Calculated properties

formula, symmetry, functional, result
FrRb2Ag3Bi2, R-3m, PET-MAD-S 1.6 (machine-learned potential), unit cell volume (hexagonal axes) 889.7 Å³; number of formula units Z 3; volume per atom 37.07 Å³
LiNiGa2, "Fm-3m, no. 225", GGA-PBE, unit cell volume (Z = 4) 209.1 Å³
beryllium metaphosphate, "P6_1, no. 169", r²SCAN+rVV10, unit cell volume 886.7 Å³; number of atoms in the cell 54
Zn2SSe, "Pmc2_1, no. 26", PET-MAD-S 1.6 (machine-learned potential), unit cell volume 169.2 Å³; number of formula units Z 2; volume per atom 21.15 Å³
Pt8Ge3Si5, "Pm, no. 6", DFT-LDA, unit cell volume 241.9 Å³; number of formula units Z 1; volume per atom 15.12 Å³
TmCrGe, P-6, r²SCAN, unit cell volume (27 atoms) 526.0 Å³
HfTa2O6, "I4/mmm, no. 139", MACE-MPA-0 (machine-learned potential), unit cell volume (18 atoms) 190.6 Å³
CuAl7, Fm-3m, PET-OMat-S (machine-learned potential), unit cell volume (Z = 4) 501.2 Å³; volume per atom 15.66 Å³
BaSr2Ag4, "Immm, no. 71", GGA-PBEsol, unit cell volume 412.7 Å³; number of formula units Z 2
CsHf2Ti4GaSi9Te2, "Pmm2, no. 25", r²SCAN+rVV10, unit cell volume (19 atoms) 339.5 Å³; volume per atom 17.87 Å³
CaZrGeO5, "P-1, no. 2", r²SCAN, unit cell volume 212.8 Å³; number of formula units Z 2
BaCuTeF, "P4/nmm, no. 129", RPBE, unit cell volume (8 atoms) 197.0 Å³
molybdenum diselenide, "Pa-3, no. 205", SevenNet-l3i5 (machine-learned potential), unit cell volume (12 atoms) 242.2 Å³
BaSrTi2O6, Fm-3m, HSEsol, unit cell volume (40 atoms) 477.2 Å³
Li2CdSn, "P-6m2, no. 187", SCAN, unit cell volume (Z = 1) 83.36 Å³
Pt4Sn, "I4/m, no. 87", TM, unit cell volume 159.4 Å³; number of formula units Z 2